First-principles data

| Compound | Space group | System | Functional | Volume per atom [Å³ per atom] |
|---|---|---|---|---|
| Ag6AlSb | P4/mmm, #123 | - | DFT (r2SCAN) | 18.0 |
| KPrCr2O8 | P-3m1, #164 | - | DFT (r2SCAN) | 18.6 |
| La2Rh3Ag | R-3m, #166 | - | DFT (r2SCAN) | 19.4 |
| Ag2CdSiS3Te | Cm, #8 | (001) in-plane biaxial strain of +0.8% | DFT (r2SCAN) | 24.3 |
| Ba3Ga4Ge2 | C2/m, #12 | - | DFT (r2SCAN) | 28.1 |
| PtNi6Zn2 | C2/m, #12 | - | DFT (PBEsol) | 11.4 |
| Y4Rh7Bi6 | Im-3m, #229 | - | DFT (r2SCAN) | 21.0 |
| BaAgTaS4 | P21/m | - | r²SCAN+rVV10 | 25.6 |
| TlCdFBr2 | P21/m, #11 | - | vdW-DF-cx | 26.9 |
| CsSnSbS3 | P21/m, #11 | - | r²SCAN+rVV10 | 28.9 |
| PbThN | P4/nmm, #129 | - | hybrid DFT (HSE06) | 23.7 |
| ZrAuAl | P-6m2, #187 | - | DFT (r2SCAN) | 18.5 |
| Ni8Ge | I4/mmm, #139 | - | DFT (r2SCAN) | 10.8 |
| HfTaB4 | Pmmm | - | DFT (PBEsol) | 9.3 |
| Ni4PtGa | Imma, #74 | - | DFT (r2SCAN) | 11.9 |
| Pb2HgS3 | C2/m, #12 | - | hybrid DFT (HSE06) | 26.0 |
| LiZrRhSi | F-43m, #216 | - | DFT (r2SCAN) | 14.7 |
| Pd6CuAs | I4/mmm, #139 | - | DFT (r2SCAN) | 14.5 |
| SnVS3 | Pnma, #62 | - | r²SCAN+rVV10 | 20.1 |
| AgCu2Al4 | I4/mmm, #139 | - | DFT (LDA) | 14.9 |
| La2Pd4InAl | P-3m1 | - | DFT (r2SCAN) | 21.5 |
| PbB2HfSe6 | R-3 | - | DFT (LDA) | 23.9 |
| Sc2InS4 | C2/m | - | DFT (r2SCAN) | 23.0 |
| KCuCdS2 | Cmme, #67 | - | DFT (r2SCAN) | 24.5 |
| Ce2OSBr2 | Pmc21, #26 | - | r²SCAN+rVV10 | 26.0 |
| SrCaIr4Ge4 | Cmmm, #65 | - | BEEF-vdW | 19.1 |
| C14 Laves phase NbFe2 | P63/mmc, #194 | - | r²SCAN+D3 | 13.5 |
| SrRhZn | P-6m2, #187 | - | mBEEF | 23.5 |
| Al5N3PAs | Imm2, #44 | (010) in-plane biaxial strain of -1% | PET-OMat-S (machine-learned potential) | 14.2 |
| Cs2Na2Mg4SbAs3 | I4mm, #107 | (001) in-plane biaxial strain of -1.2% | DFT (PBEsol) | 29.4 |
| RbPbCl3 | R-3c, #167 | - | MACE-MPA-0 (machine-learned potential) | 35.7 |
| Rh2TiSi | I4/mmm, #139 | - | DFT (r2SCAN) | 13.6 |